| Formula | Space group | Theory | Result |
|---|---|---|---|
| rhombohedral yttrium hafnium nitride (Y2Hf2N3) | R-3m | r2SCAN meta-GGA | conventional cell volume (hexagonal axes, 21 atoms) 317.1 Å³ |
| hexagonal RbRhPb3 intermetallic | P6_3/mmc | r²SCAN+rVV10 | conventional cell volume 290.0 Å³; number of formula units Z 2 |
| orthorhombic strontium palladium iron phosphide (SrPdFeP2) | F222 | DFT (PBEsol) | conventional cell volume 353.9 Å³; number of formula units Z 4; volume per atom 17.69 Å³ |
| hexagonal potassium calcium scandium fluoride (KCaScF6) | P-6 | revTPSS | conventional cell volume (9 atoms) 111.8 Å³ |
| orthorhombic Ge3Se4 | Pbam | MACE-MPA-0 (machine-learned potential) | conventional cell volume (14 atoms) 359.2 Å³ |
| tetragonal strontium gold telluride (SrAu2Te2) | I4/mmm | r2SCAN meta-GGA | conventional cell volume (10 atoms) 271.1 Å³ |
| orthorhombic Zn2NI | Pnma | HSE06 hybrid DFT | conventional cell volume (16 atoms) 321.0 Å³ |
| orthorhombic In3Ga intermetallic | Cmmm | DFT (PBEsol) | conventional cell volume 189.3 Å³; number of formula units Z 2 |
| Ba2La3Ti3NbO15 | P3c1 | r2SCAN meta-GGA | conventional cell volume (48 atoms) 636.0 Å³; volume per atom 13.25 Å³ |
| monoclinic nickel iron oxide (Ni4FeO5) | C2/m | r²SCAN+U | conventional cell volume 187.0 Å³; number of formula units Z 2 |
| triclinic Sb4O7 | P-1 | r2SCAN meta-GGA | conventional cell volume (22 atoms) 327.3 Å³ |
| wurtzite CdS | P6_3mc | MACE-MPA-0 (machine-learned potential) | conventional cell volume 105.3 Å³; number of atoms in the cell 4 |
| BaTa36Re10P4 | P4/mmm | r²SCAN+rVV10 | conventional cell volume (Z = 1) 896.6 Å³ |
| cubic magnesium iron hydride (Mg2FeH6) | Fm-3m | r2SCAN meta-GGA | conventional cell volume (Z = 4) 255.5 Å³ |
| HgZnSeTe | Pmm2 | PBE+D3(BJ) | conventional cell volume 116.6 Å³; number of formula units Z 1 |
| tetragonal mercury cadmium iodide (HgCdI4) | P-4m2 | rev-vdW-DF2 | conventional cell volume 244.9 Å³; number of atoms in the cell 6 |
| rhombohedral Sc3MgAg4 intermetallic | R-3m | r2SCAN meta-GGA | conventional cell volume (hexagonal axes) 467.0 Å³; number of formula units Z 3 |
| Ra3Fe2AmO9 | P-3m1 | r²SCAN+U | conventional cell volume (Z = 1) 216.2 Å³ |
| orthorhombic Cu2FeGeS4 | Fmm2 | SevenNet-l3i5 (machine-learned potential) | conventional cell volume 597.8 Å³; number of atoms in the cell 32 |
| orthorhombic CaZnGa4 intermetallic | Cmcm | r2SCAN meta-GGA | conventional cell volume 452.4 Å³; number of formula units Z 4 |
| BaSrZnMoO6 | F-43m | HSE06 hybrid DFT | conventional cell volume (40 atoms) 514.5 Å³ |
| monoclinic Sr2GeO4 | P2_1/c | r2SCAN meta-GGA | conventional cell volume (28 atoms) 419.4 Å³ |
| Ti4Mo3 | Cm | EAM (force field) | conventional cell volume 233.0 Å³; number of formula units Z 2; volume per atom 16.64 Å³ |
| Ag2BiTaO6 | R3 | r2SCAN meta-GGA | conventional cell volume (hexagonal axes, 30 atoms) 425.1 Å³; volume per atom 14.17 Å³ |
| rock-salt SrS | Fm-3m | PET-OMat-S (machine-learned potential) | conventional cell volume (8 atoms) 222.8 Å³ |
| orthorhombic magnesium nickel sulfide (Mg2NiS4) | Cmmm | r2SCAN meta-GGA | conventional cell volume 258.5 Å³; number of atoms in the cell 14 |
| tetragonal Cs4Cu3AgPo4 | I-42m | r2SCAN meta-GGA | conventional cell volume 856.3 Å³; number of formula units Z 2 |
| RbBeAs | P-6m2 | DFT (PBEsol) | conventional cell volume 71.32 Å³; number of formula units Z 1; volume per atom 23.77 Å³ |
| cubic zirconium cobalt germanide (Zr4Co7Ge6) | Im-3m | DFT (PBE) | conventional cell volume (34 atoms) 489.7 Å³; volume per atom 14.40 Å³ |
| monoclinic TiCu2Al3 intermetallic | Pm | DFT-LDA | conventional cell volume 82.25 Å³; number of formula units Z 1; volume per atom 13.71 Å³ |
| orthorhombic CuAl intermetallic | Pnma | r2SCAN meta-GGA | conventional cell volume 110.2 Å³; number of formula units Z 4 |
| cubic Hf8ON7 | Fm-3m | r2SCAN meta-GGA | conventional cell volume (Z = 4) 744.3 Å³ |